First-principles data

| crystal | space group | case | method | remark | result | measured |
|---|---|---|---|---|---|---|
| Mg3Rh4Cd (01-18) | R-3m | - | r²SCAN | - | surface energy per unit area 1.6 J m⁻² | - |
| Te2O5(001)/GdAlO3(110) stack | - | - | r2SCAN+rVV10 | - | work of separation W_sep 2.34 J m⁻²; shortest distance across the interface 1.79 Å; potential step due to the interface dipole 0.45 eV | - |
| Sc2SbO2 | I4/mmm | - | r²SCAN | - | C11 169 GPa; C12 103 GPa; C13 37.0 GPa; C33 151 GPa; C44 16.6 GPa; C66 77.4 GPa | - |
| MgCdHgTe3 (010) | Cm | film thickness 6.9 Å | PBEsol | - | surface IP 5.3 eV | - |
| Ca5AsP7 | Cm | - | r²SCAN | - | lowest zone-center optical phonon frequency (negative if imaginary) 99.17 cm-1; average ε∞ 8.530; zero-frequency electronic refractive index (directional average) 2.921 | - |
| SnSbSe3 | P2_1/m | - | r2SCAN+rVV10 | - | C46 -0.3 GPa | - |
| Au3HfTe4 | P-43m | - | r2SCAN+rVV10 | - | bulk elastic modulus 32 GPa | - |
| ZrSiO4 | I41/amd | Al on Si's site next to N on O's site | HSE06 | - | binding energy of the complex for (Al(Si)-N(O))^{1-} from Al(Si)^{1-} + N(O)^{0} (> 0 is attractive) -0.24 eV; binding energy of the complex for (Al(Si)-N(O))^{2-} from Al(Si)^{1-} + N(O)^{1-} (> 0 is attractive) -0.88 eV | - |
| HfSnS2 | R-3m | - | rev-vdW-DF2 | without LO-TO splitting | top zone-centre optical mode 341 cm-1 | - |
| brannerite-type cadmium metavanadate | C2/m | - | r²SCAN | - | B/G 1.88; P-wave velocity VP 5.46 km s⁻¹; transverse acoustic velocity 3.05 km s⁻¹; vm 3.39 km s⁻¹; Debye characteristic temperature 442 K; minimum lattice thermal conductivity 1.2 W/m·K | - |
| NbCoSn | F-43m | - | derived from the RPA on a second structure type (on r2SCAN's orbitals) | - | absolute RPA energy difference relative to the ZrBeSi-type structure 245 meV/atom | - |
| Sc2Co5B4 | Fmmm | - | r²SCAN | - | imaginary part of the interband dielectric function at 0.5 eV 33; imaginary part of the interband dielectric function at 0.75 eV 45; imaginary part of the interband dielectric function at 1 eV 47; imaginary part of the interband dielectric function at 1.25 eV 35; imaginary part of the interband dielectric function at 1.5 eV 27; imaginary part of the interband dielectric function at 2 eV 17 | - |
| chalcopyrite cadmium germanium diphosphide | - | -1.5% [001] uniaxial strain | PBEsol | - | lowest zone-center optical phonon frequency (negative if imaginary) 59.33 cm-1 | - |
| Ag9In2Ga | P4/mmm | - | r²SCAN | - | atomic volume 18 Å³/atom | - |
| WNi3Mg2 | P4/mmm | - | r²SCAN | - | mean density of states in a window of roughly ±0.2 eV centred on EF 0.574 states/eV per atom | - |
| MgCdS2 | Cm | electrons as charge carriers | r2SCAN + SOC | - | maximum PF/τ at 300 K 2.0 ×10¹⁰ W/(m K² s); maximum PF/τ at 600 K 5.4 ×10¹⁰ W/(m K² s); maximum PF/τ at 900 K 9.7 ×10¹⁰ W/(m K² s) | - |
| Tl4SiS4 | Cc | - | r2SCAN+rVV10 | - | isochoric specific heat capacity (298 K) 0.213 J g⁻¹ K⁻¹ | - |
| CoC34O4 | R-3m | - | HSE06 | - | theoretical minimum direct band gap 1.77 eV; theoretical Eg^SOC 1.74 eV | - |
| Zr5Ge3 | P6_3/mcm | Ge–Zr antisite pair, charge: 0 | r²SCAN | ends as another defect, in which an exchanged atom lies far from the site that it was given | energy required to interchange two atoms on nearby lattice sites 5.05 eV | - |
| CrNiSi2 | Pnma | - | r²SCAN | - | atomic volume 13 Å³/atom | - |
| Mg3Y2Sc | P4/mmm | - | MACE-MPA-0 (machine-learned potential) | - | lowest zone-center optical phonon frequency (negative if imaginary) 81.25 cm-1 | - |
| La2NSe | R-3m | - | r²SCAN | - | daylight transmittance of a 10 nm film 85 %; hyperbolic bandwidth 0.00 eV; average interband ε₂ between 800 and 2500 nm 8.9 | - |
| gamma-lithium metaborate | - | - | r²SCAN | - | modulus of rigidity (G) 121 GPa; elastic modulus 294 GPa; Poisson's coefficient ν 0.22; density 2.90 g/cc; modulus of hydrostatic compression 172 GPa; universal anisotropic index 1.0 | LiBO2 (phase not stated): density 2.18 g/cm³ (298 K, monoclinic) |
| LaRu2Zn2C | P4/mmm | - | r²SCAN | - | electric field gradient Vzz at C 3.25 ×10²¹ V/m²; EFG asymmetry parameter η at the C site 0.00 | - |
| BaMg2Bi2 | P-3m1 | bismuth self-interstitial (Bi(i)) | r2SCAN+rVV10 with HSE06 band edges | further charges may be stable | (0/1-) defect level above the top of the valence band 0.96 eV; (0/1-) defect level below the bottom of the conduction band 0.16 eV | - |
| Sc2In2S | R-3m | (11-20) surface, 8.7 Å film | r²SCAN | - | surface energy per unit area 0.9 J m⁻² | - |
| C15H14BrNO4 | P1 | - | r2SCAN+rVV10 | - | C11 18.5 GPa; C12 11.3 GPa; C13 9.2 GPa; C22 26.3 GPa; C23 9.8 GPa; C33 19.2 GPa | - |
| Mg2Si2AsP3 | C2 | antisite silicon on the magnesium sublattice (Si(Mg)) | HSE06 | - | (2+/1+) defect level above the top of the valence band 1.29 eV; (2+/1+) defect level below the bottom of the conduction band 0.65 eV; (1+/0) defect level above the top of the valence band 1.53 eV; (1+/0) defect level below the bottom of the conduction band 0.40 eV | - |
| digallium pentatelluride | Cmc2_1 | - | r2SCAN+rVV10 | - | √⟨u²⟩ per Cartesian component for Ga at 298 K 0.133 Å; √⟨u²⟩ per Cartesian component for Te at 298 K 0.128 Å | - |
| Si(100) with an Os overlayer | - | - | r²SCAN | - | energy per unit interface area 0.87 J m⁻² | - |
| Li2MgPb | Fm-3m | electrons as charge carriers | HSE06 + SOC | - | absolute Seebeck coefficient S(T = 300 K) at doping level N = 1e+18 cm⁻³ 2 uV/K; absolute Seebeck coefficient S(T = 300 K) at doping level N = 1e+19 cm⁻³ 2 uV/K; absolute Seebeck coefficient S(T = 300 K) at doping level N = 1e+20 cm⁻³ 2 uV/K; absolute Seebeck coefficient S(T = 300 K) at doping level N = 1e+21 cm⁻³ 1 uV/K | - |
| Y3ScGe2C | Immm | - | HSE06 | - | theoretical band gap 0.0 eV | - |